At the r²SCAN level, IrGe2 (iridium germanide) in Pnnm shows a ΔE_hull of 37 meV per atom, a crystal binding energy relative to isolated atoms of 5.19 eV atom⁻¹, a Fermi-level density of states of 0.38 per eV per atom, a band-structure Sommerfeld coefficient γ_band of 2.67 mJ/(mol K²), a mass per unit volume of 10.9 g/cm³ and a formation energy E_f calculated with spin–orbit coupling (SOC) of -0.216 eV atom⁻¹.

According to PBEsol+DMFT, ZrNb3Si2 (zirconium niobium silicide) in Fmm2 has a Sommerfeld coefficient γ of 10.620 mJ/(mol K²).

According to PET-OMat, harmonic, on a structure that the potential relaxed and DFT didn't, Ti6Ge (titanium germanide) in P-6m2 has an upper-to-lower edge frequency ratio of the lowest phonon band gap (machine-learning potential, 1 if no gap) of 1, a zero-point energy from a machine-learned potential of 34.5 meV per atom and a S_vib (298 K, MLIP) of 210.0 J/(mol K).

At the r²SCAN level, Sc12FeAl3 intermetallic in Cmmm shows a ΔE_hull of 81 meV per atom, a crystal binding energy relative to isolated atoms of 4.14 eV atom⁻¹, a Fermi-level density of states of 0.78 per eV per atom, a band-structure Sommerfeld coefficient γ_band of 29.6 mJ/(mol K²) and a mass per unit volume of 3.25 g/cm³.

According to r2SCAN+rVV10, Rb2AgCaBr6 (rubidium silver calcium bromide) in P4/mmm has a ΔE_hull of 55 meV per atom, a crystal binding energy relative to isolated atoms of 3.17 eV atom⁻¹, a Fermi-level density of states of 0.33 per eV per atom, a band-structure Sommerfeld coefficient γ_band of 7.7 mJ/(mol K²) and a mass per unit volume of 4.01 g/cm³.

At the r²SCAN level, HfTa3C2 (hafnium tantalum carbide) in P-3m1 shows a ΔE_hull of 35 meV per atom, a crystal binding energy relative to isolated atoms of 8.27 eV atom⁻¹, a Fermi-level density of states of 0.38 per eV per atom, a band-structure Sommerfeld coefficient γ_band of 5.34 mJ/(mol K²), a mass per unit volume of 14.36 g/cm³ and a formation energy E_f calculated with spin–orbit coupling (SOC) of -0.701 eV atom⁻¹.

At the r2SCAN+rVV10 level, La2YScSb4 (lanthanum yttrium scandium antimonide) in P2/m shows a ΔE_hull of 27 meV per atom, a crystal binding energy relative to isolated atoms of 4.89 eV atom⁻¹, a Fermi-level density of states of 0.11 per eV per atom, a band-structure Sommerfeld coefficient γ_band of 2.08 mJ/(mol K²), a mass per unit volume of 6.02 g/cm³ and a formation energy E_f calculated with spin–orbit coupling (SOC) of -1.370 eV atom⁻¹.

At the r²SCAN level, LaYCo4 intermetallic in Pmmm shows a ΔE_hull of 71 meV per atom, a crystal binding energy relative to isolated atoms of 4.53 eV atom⁻¹, a Fermi-level density of states of 0.28 per eV per atom, a band-structure Sommerfeld coefficient γ_band of 3.90 mJ/(mol K²) and a mass per unit volume of 6.87 g/cm³.

According to r²SCAN, HfTiNb3 intermetallic in Cmcm has a ΔE_hull of 108 meV per atom, a crystal binding energy relative to isolated atoms of 5.97 eV atom⁻¹, a Fermi-level density of states of 1.51 per eV per atom, a band-structure Sommerfeld coefficient γ_band of 17.80 mJ/(mol K²), a mass per unit volume of 9.00 g/cm³ and a formation energy E_f calculated with spin–orbit coupling (SOC) of 0.100 eV atom⁻¹.

At the r²SCAN level, HoVB4 (holmium vanadium boride) in Pbam shows a ΔE_hull of 0.0 meV per atom, a Fermi-level density of states of 0.17 per eV per atom, a band-structure Sommerfeld coefficient γ_band of 2.34 mJ/(mol K²) and a mass per unit volume of 7.26 g/cm³.

According to r²SCAN, BaPd3Ga2 intermetallic in P6/mmm has a ΔE_hull of 0.0 meV per atom, a crystal binding energy relative to isolated atoms of 4.11 eV atom⁻¹, a Fermi-level density of states of 0.22 per eV per atom, a band-structure Sommerfeld coefficient γ_band of 3.18 mJ/(mol K²) and a mass per unit volume of 8.56 g/cm³.

According to harmonic phonons (r2SCAN+U, with PBEsol+U's Born charges), Mn3V2Si3O12 in Ia-3d has a vibrational contribution to the entropy at T = 298 K from r2SCAN with a Hubbard U correction of 334 J/(mol K), a r2SCAN+U harmonic constant-volume heat capacity at 298 K of 348 J/(mol K), a minimum phonon frequency over cell-doubling q-points calculated with r2SCAN+U (negative values indicate imaginary modes) of 83 cm⁻¹, a ratio of upper to lower edge of the lowest phonon band gap (r2SCAN+U, 1 if no gap) of 1.21, a r2SCAN+U wavenumber of the highest optical mode at Γ excluding the non-analytical term of 1008 cm⁻¹ and a r2SCAN+U most negative phonon frequency (0 if no imaginary modes) of 0 cm⁻¹.